Computed values

compound; space group; method; remark; calculated E_onset − E_g [eV]; direct absorption onset at α = 10 μm⁻¹ [eV]; optical absorption coefficient for vertical transitions at a wavelength of 589 nm [per μm]; maximum theoretical PV efficiency for a 0.5-micrometer-thick absorber (direct absorption only) [%]
Rb2Ga2Sb2Se; C2/m; r²SCAN+rVV10 shifted to the HSE06 gap; -; 0.34; 1.73; 21; 11.2
Co2ThPaO8; I-4m2, tetragonal; r²SCAN+U shifted to the HSE06 gap; -; 0.19; 2.35; 0.00; 14.7
Zr2Ni2InSb; Pm, monoclinic; r²SCAN shifted to the HSE06 gap + SOC; -; 0.16; 1.19; 43; 7.0
K2CaCdP2; Ibam, orthorhombic; r²SCAN+rVV10 shifted to the HSE06 gap; -; 0.32; 2.75; 0.64; 16.5
Ac2MgMoO6; P-1; r²SCAN+U shifted to the HSE06 gap; -; 1.88; 3.75; 0.72; 7.3
AcCdPO; P4/nmm, tetragonal; r²SCAN shifted to the HSE06 gap; -; 0.14; 2.87; 0.47; 17.9
Rb3Ag2UCl9; C2/m, monoclinic; r²SCAN+U shifted to the HSE06 gap; -; 0.10; 4.82; 0.00; 16.1
CaTbMo2O8; I-4, tetragonal; r²SCAN+U shifted to the HSE06 gap; 4f levels left out; 0.02; 1.73; 1.2; 17.1
copper thiophosphate (Cu3PS4); I-42m, tetragonal; r²SCAN shifted to the HSE06 gap; -; 0.25; 2.66; 0.00; 13.2
Na2ThTe3; C2/m; r²SCAN+rVV10 shifted to the HSE06 gap; -; 0.40; 2.90; 0.00; 8.5
EuGeBr4; C2; r²SCAN+rVV10 shifted to the HSE06 gap; -; 0.22; 5.79; 0.00; 7.4
Al4V2O9; P-3c1, trigonal; r²SCAN+U shifted to the HSE06 gap; -; 0.26; 5.57; 0.00; 2.2